Computed values

[r²SCAN] La2Pd3GaAl4 in P-4m2: volume = 20 Å³ per atom
[rev-vdW-DF2] MgSnSeTe in #186: volume = 31 Å³ per atom
[r²SCAN] Ag5Au3S4 in #1: volume = 21 Å³ per atom
[r2SCAN0] Rb3ReO5 in #14: volume = 22 Å³ per atom
[r²SCAN] Hf2Si0.75Ga0.25 in I4/mcm, random alloy: volume = 19 Å³ per atom
[r²SCAN] Ca2Rh3Ir3B4 in #10: volume = 13 Å³ per atom
[r2SCAN+U] CsCoPdF6 in #74: volume = 16 Å³ per atom
[r2SCAN+rVV10] K2PrBr5 in Pnma: volume = 32 Å³ per atom
[SevenNet-l3i5 (machine-learned potential)] InTaSe4 in #13: volume = 26 Å³ per atom
[PET-OMat-S (machine-learned potential)] CsK2I3 in #139: volume = 52 Å³ per atom
[vdW-DF3-opt2] Pt4CuAgGa2 in #65: volume = 15 Å³ per atom
[rVV10] CS2 in Pnma, at 1.5 GPa: volume = 22 Å³ per atom